Simulation summary

Ni2NbSi (Pnma) was studied in r²SCAN, where its density equals 7.79 g/cm³, its energy above competing phases equals 99 meV/atom, its cohesive energy equals 5.64 eV/atom and its states at Fermi level equals 0.76 per eV per atom. GeO4Sr2 (P-3m1) was studied in r²SCAN, where its density equals 4.31 g/cm³, its energy above competing phases equals 126 meV/atom and its cohesive energy equals 5.31 eV/atom. PbSb2Te4 (R-3m) was studied in r2SCAN+rVV10, where its density equals 6.87 g/cm³, its energy above competing phases equals 11 meV/atom and its cohesive energy equals 2.90 eV/atom. Ca3Sc (P312) (ISPIN = 1) was studied in r²SCAN, where its density equals 1.79 g/cm³, its cohesive energy equals 2.52 eV/atom and its states at Fermi level equals 1.399 per eV per atom. Within r²SCAN, C2Sr (P-1) is found to have a density of 3.63 g/cm³ and a cohesive energy of 5.76 eV/atom. As measured, C2Sr (tetragonal, I4/mmm) has a density of 3.2 g/cm³. AlHfMo (Imma) was studied in r²SCAN, where its density equals 9.53 g/cm³, its energy above competing phases equals 13 meV/atom, its cohesive energy equals 5.54 eV/atom and its states at Fermi level equals 0.71 per eV per atom. Within r2SCAN+rVV10, amorphous 82.4SiO2-17.6P2O5 (mol%) (remark: a learned potential made the glass) is found to have a density of 2.387 g/cm³, a Young's modulus of 65.573 GPa, a mean coordination of the cations of 4.051, a mean bond length of 1.601 Å and a formation energy of -2.720 eV/atom. Within r²SCAN, CoPdRhZr (Pmmm) is found to have a density of 9.898 g/cm³, a mean distance to the nearest neighbour of 2.752 Å, a lattice constant a of 3.799 Å, a lattice constant b of 3.982 Å, a lattice constant c of 3.987 Å and a mean distance from the Co site to its 12 nearest neighbours of 2.774 Å. Within r2SCAN+rVV10, MgHfS2 (P63/mmc) is found to have a density of 6.49 g/cm³, an energy above competing phases of 112 meV/atom and a cohesive energy of 5.28 eV/atom. Ag2AuF6 (C2/c) was studied in r²SCAN, where its density equals 6.15 g/cm³. Mn3SSe2 (P-3m1) was studied in r2SCAN+rVV10, where its density equals 5.24 g/cm³, its energy above competing phases equals 30 meV/atom and its cohesive energy equals 4.10 eV/atom. Within r²SCAN, Be8Na6O11 (P-1) is found to have a density of 2.50 g/cm³, an energy above competing phases of 4 meV/atom and a cohesive energy of 5.16 eV/atom. Within GGA-PBEsol, RbFeCl3 (Pm-3m) (-0.75% uniaxial strain along [001]) is found to have a density of 3.602 g/cm³, a mean distance to the nearest neighbour of 2.622 Å, a shortest distance from Rb to its first shell of neighbours of 3.425 Å, a longest distance from Rb to its first shell of neighbours of 3.442 Å and a mean transverse strain of 0.227 %. Within optB86b-vdW, PoSe3 (P21/m) is found to have a density of 6.52 g/cm³, an energy above competing phases of 124 meV/atom and a states at Fermi level of 0.02 per eV per atom. Within r2SCAN+U, NiO2Sr (Pmmn) is found to have a density of 5.63 g/cm³ and an energy above competing phases of 58 meV/atom. Within r²SCAN, Rb (Fm-3m) is found to have a density of 1.49 g/cm³. In the lab, Rb (cubic, Im-3m) shows a density of 1.53 g/cm³. Within r²SCAN, HN3Zr4 (R3m) is found to have a density of 6.89 g/cm³, an energy above competing phases of 7 meV/atom, a cohesive energy of 6.55 eV/atom and a states at Fermi level of 0.23 per eV per atom. Within r²SCAN, amorphous Ni53Fe17Co16B14 alloy (remark: a learned potential made the glass) is found to have a density of 8.336 g/cm³, a mean coordination of 12.11, a mean bond length of 2.433 Å and a formation energy of 0.004 eV/atom. amorphous 75HfO2-25SiO2 (mol%) was studied in r2SCAN+rVV10 (remark: a learned potential made the glass), where its density equals 7.56 g/cm³. Within r²SCAN, Mn9Mo2Zr (Cm) is found to have a density of 7.59 g/cm³. Within r²SCAN, Fe3MnNi7Pt (Pmmm) is found to have a density of 9.832 g/cm³, a mean distance to the nearest neighbour of 2.477 Å, a lattice constant a of 3.549 Å, a lattice constant b of 3.625 Å, a lattice constant c of 10.88 Å and a mean distance from the Mn site to its 12 nearest neighbours of 2.637 Å. Within r²SCAN, CIn2Nb3 (P4132) is found to have a density of 8.79 g/cm³, an energy above competing phases of 116 meV/atom, a cohesive energy of 5.56 eV/atom and a states at Fermi level of 0.31 per eV per atom. Within r²SCAN, CaGe2Pd4 (P42/mnm) is found to have a density of 8.44 g/cm³, an energy above competing phases of 8 meV/atom, a cohesive energy of 4.43 eV/atom and a states at Fermi level of 0.53 per eV per atom. Within r²SCAN, BaCu3Ga5 (P21/c) is found to have a density of 6.82 g/cm³, an energy above competing phases of 40 meV/atom, a cohesive energy of 3.39 eV/atom and a states at Fermi level of 0.25 per eV per atom. B2 AuMg (Pm-3m) (+2.25% biaxial strain in the (001) plane) was studied in r²SCAN, where its density equals 10.37 g/cm³, its mean distance to the nearest neighbour equals 2.846 Å, its shortest distance from Au to its first shell of neighbours equals 2.846 Å, its longest distance from Au to its first shell of neighbours equals 2.846 Å and its strain normal to the (001) plane equals -3.181 %. B8FNSc6 (P3m1) was studied in r²SCAN, where its density equals 3.73 g/cm³, its cohesive energy equals 6.24 eV/atom and its states at Fermi level equals 0.261 per eV per atom. Within r2SCAN+rVV10, Na2UO4 (C2/m) is found to have a density of 5.22 g/cm³ and a cohesive energy of 5.57 eV/atom. When Na2UO4 (orthorhombic, Fmmm) is measured, the density is 5.51 g/cm³. Within r²SCAN, AsCu3S4 (P-43m) is found to have a density of 4.50 g/cm³, an energy above competing phases of 37 meV/atom, a cohesive energy of 3.57 eV/atom and a states at Fermi level of 0.24 per eV per atom. As measured, AsCu3S4 (enargite, Pmn21) has a density of 4.463 g/cm³ (299 K). Within r²SCAN, BiO2Y2 (I4/mmm) is found to have a density of 6.89 g/cm³, an energy above competing phases of -62 meV/atom, a cohesive energy of 6.18 eV/atom and a states at Fermi level of 0.12 per eV per atom. Within GGA-PBEsol, Co2GeSi2V (P4/mmm) is found to have a density of 7.058 g/cm³, a mean distance to the nearest neighbour of 2.413 Å, a lattice constant a of 2.697 Å, a lattice constant c of 9.628 Å and a mean distance from the V site to its 8 nearest neighbours of 2.602 Å. Within r²SCAN, Fe9Ti2Y (R-3m) is found to have a density of 6.83 g/cm³, an energy above competing phases of 4 meV/atom, a cohesive energy of 4.73 eV/atom and a states at Fermi level of 0.41 per eV per atom. Within r²SCAN, InSi2SrTi (Cmcm) is found to have a density of 4.62 g/cm³, an energy above competing phases of 319 meV/atom, a cohesive energy of 3.96 eV/atom and a states at Fermi level of 0.55 per eV per atom.